Simulation summary

Within r²SCAN with HSE06 band edges, an iron vacancy defect in arsenopyrite FeAsS (growth conditions giving the lowest defect formation energy) (remark: further charges may be stable) is found to have a formation energy with Fermi level at valence band top (charge -4) of 8.31 eV. TiTaHfRu3 (P3m1) was studied in optB86b-vdW, where its density of states within about 0.2 eV of the Fermi level equals 0.666 states/eV per atom. MnMgSiO₅ (P-1) (at a temperature of 300 K) was studied in r²SCAN+U, where its cubic forces at classical thermal displacements percent of harmonic equals 13, its four phonon percent of heat carrying phonons scattering equals 17 and its tunnelling percent of conductivity equals 25. Within a learned potential, on slabs that it relaxed and DFT didn't, Tm6MgSb2 (P-62m) (face: (0 0 1)) is found to have a mean surface energy of the equilibrium shape, from slabs that a learned potential relaxed and DFT didn't of 1.08 J/m², a share of the equilibrium shape on its main form of face, from slabs that a learned potential relaxed and DFT didn't of 37 %, a flatness of the equilibrium shape, from slabs that a learned potential relaxed and DFT didn't of 1.03, an elongation of the equilibrium shape, from slabs that a learned potential relaxed and DFT didn't of 1, a sphericity of the equilibrium shape, from slabs that a learned potential relaxed and DFT didn't of 0.97 and a share of the equilibrium shape on {001}, from slabs that a learned potential relaxed and DFT didn't of 8 %. Within PBE0, a hafnium-for-zirconium substitution paired with the oxygen self-interstitial in monoclinic ZrO₂ is found to have a transition level above valence band (+2/0) of 1.37 eV and a transition level above valence band (0/-2) of 2.85 eV. Within r2SCAN, Zr₃MgC₂ (P6₃/mmc) is found to have an energy of formation of -0.72 eV per atom. Zn₃FeSc₂ (R-3m) was studied in r2SCAN, where its states at the Fermi level per eV per atom of its element (Sc 3d) equals 0.85, its states at the Fermi level per eV per atom of its element (Fe 3d) equals 1.05 and its states at the Fermi level per eV per atom of its element (Zn 3d) equals 0.015. A carbon-for-tantalum substitution in orthorhombic Ta₃N₅ (8f (0, 0.13, 0.56), at equilibrium with the competing phases the host would decompose into) was studied in r²SCAN with HSE06 band edges, where its formation energy with Fermi level at valence band top (charge +3) equals 2.48 eV, its formation energy with Fermi level at valence band top (charge +2) equals 4.22 eV, its formation energy with Fermi level at valence band top (charge +1) equals 4.97 eV and its formation energy with Fermi level at valence band top (charge -1) equals 5.95 eV. Within r2SCAN, Cu₂Ge₃O₈ (C2/m) (at a temperature of 300 K) is found to have a cubic forces at classical thermal displacements percent of harmonic of 13, a four phonon percent of heat carrying phonons scattering of 4 and a tunnelling percent of conductivity of 4. Within r2SCAN, LuRb₂Si₄O₁₀F (P2₁/m) is found to have an electron density of states mass of 0.49 m_e, an effective density of conduction states at 300 K of 8.6e+18 per cm³, a distance to the next conduction band of 1.24 eV, a hole mass of 38 m_e, a hole density of states mass of 17 m_e and an effective density of valence states at 300 K of 1.7e+21 per cm³. Within r²SCAN with spin–orbit coupling, free holes in SmKCs₂Cl₆ (Fm-3m) is found to have a Seebeck coefficient at 600 K (doping 1e+18 per cm³) of 799 μV/K, a Seebeck coefficient at 600 K (doping 1e+19 per cm³) of 600 μV/K, a Seebeck coefficient at 600 K (doping 1e+20 per cm³) of 402 μV/K and a Seebeck coefficient at 600 K (doping 1e+21 per cm³) of 202 μV/K. NbSiC₂ (Pmc2₁) was studied in HSE06, where its calculated band gap equals 0.00 eV. C9H5N (P-1) was studied in r²SCAN+rVV10, where its electrons per atom (filled shells, C 2p) equals 2.8, its band centre from the valence band top (filled shells, C 2p) equals -4.29 eV, its electrons per atom (filled shells, H 1s) equals 0.7, its band centre from the valence band top (filled shells, H 1s) equals -5.98 eV, its electrons per atom (filled shells, N 2p) equals 3.6 and its band centre from the valence band top (filled shells, N 2p) equals -3.25 eV. VSe₂/ML h-BN was studied in r²SCAN+rVV10, where its unrelaxed work of separation equals 0.283 J/m², its spacing equals 3.47 Å, its work function of the contact equals 5.226 eV and its change of vacuum level on adding the sheet equals -0.179 eV. Within r2SCAN, Pt₂MoGe₂Si (Pmc2₁) is found to have a mean Bader charge (Mo) of 0.52 e, a mean Bader charge (Pt) of -0.84 e, a mean Bader charge (Ge) of 0.26 e and a mean Bader charge (Si) of 0.65 e. Within PBE0, F on O's site next to F on O's site in theta-Al2O3 (C2/m) is found to have a transition level above valence band (+2/0) of 5.69 eV, a transition level above valence band (0/-1) of 6.56 eV and a transition level above valence band (-1/-2) of 6.85 eV. GaAu₅Mn (Cmcm) was studied in r2SCAN, where its sizes of spin moments (with spin-orbit coupling, Mn) equals 4.24 μB. Within SCAN, a (010) slab of SiGe₂N₄ (P2₁/m) (7.6 Å thick film) (remark: doubtful: it includes the strain energy of another functional's geometry) is found to have a surface energy of 2.50 J/m². Within r²SCAN+U and HSE06, CaMnTi(PO4)3 (Cc) is found to have a highest polar longitudinal frequency of 1260 cm-1. Within r2SCAN, Zn₂NiCo (I4/mmm) (remark: metallic, and in good metals electrons carry most of the heat) is found to have a bulk over shear modulus of 2.58, a longitudinal sound speed of 5.18 km/s, a transverse sound speed of 2.62 km/s, a mean sound speed of 2.94 km/s, a Debye temperature of 383 K and a minimum lattice thermal conductivity of 1.1 W/(m K). Y₄AsTe₂Se (P2/m) was studied in r²SCAN+rVV10, where its unscreened plasma energy of free electrons equals 3.50 eV, its least unscreened plasma energy over polarisations equals 2.69 eV, its lowest plasmon equals 16.37 eV, its plasmonic quality −ε1/ε2 at 633 nm equals 0.03, its sunlight absorbed by an opaque piece equals 54 % and its daylight through a 10 nm film equals 64 %. The (11-20) surface of HfZr2TiN4 (P-6m2) (7.7 Å film) was studied in PBEsol, where its work function equals 3.78 eV. Within r2SCAN, Al₃Ir₂NiTiHf₂ (Amm2) is found to have an absorption of a small sphere in water (400 to 700 nm) of 12 μm²/μm³ and an absorption of a small sphere in water (700 to 1350 nm) of 3.0 μm²/μm³. NbW (P4/nmm) was studied in HSE06, where its density of states within about 0.2 eV of the Fermi level equals 0.522 states/eV per atom and its mean Fermi velocity equals 8.236 10⁵ m/s. When ZnKF3 (Pm-3m) at ambient pressure is measured, the refractive index is 1.53 (at 589 nm). perovskite ZnKF₃ (Pm-3m) (P = 15 GPa) was studied in HSE06+BSE, where its binding energy of the lowest direct exciton equals 1.742 eV, its energy of the lowest bright exciton equals 8.130 eV and its refractive index at 589 nm with excitons equals 1.565. Within r2SCAN, Ga₂Ti₆C (Fm-3m) is found to have an electrons per atom (filled shells, C 2p) of 3.4 and a band centre from the Fermi level (filled shells, C 2p) of -3.92 eV. Within r²SCAN+rVV10, Ge₁₈Ga₁₆Te₆₆ glass (remark: a learned potential made the glass) is found to have a density of 5.39 g/cm³. Fe₂P₂O₇ (P-1) was studied in r²SCAN+U, where its mean Bader charge (Fe) equals 1.55 e, its mean Bader charge (P) equals 3.90 e and its mean Bader charge (O) equals -1.56 e. Within r2SCAN, AuPtCoMn (Pmmm) (remark: not the ground state; doubtful: the run may have ended in a false, metastable or unconverged electronic or spin state) is found to have a spin polarisation near the Fermi level of -44.17 %. Within r2SCAN, CuNi₄Se₈ (F-43m) (remark: doubtful: the cells may be in different spin or electronic states, so their differences needn't come from the stated change) is found to have an energy of formation of -0.32 eV per atom. Within r2SCAN, In₂Mg₆Ca (P4/mmm) is found to have a states at the Fermi level per eV per atom of its element (Ca 3d) of 0.45, a states at the Fermi level per eV per atom of its element (In 5s) of 0.054 and a states at the Fermi level per eV per atom of its element (In 5p) of 0.81. Zn₃Ag₄Zr₂ (Fmmm) was studied in r2SCAN, where its interband ε2 (0.5 eV) equals 81, its interband ε2 (0.75 eV) equals 67, its interband ε2 (1 eV) equals 39, its interband ε2 (1.25 eV) equals 28, its interband ε2 (1.5 eV) equals 27 and its interband ε2 (2 eV) equals 16.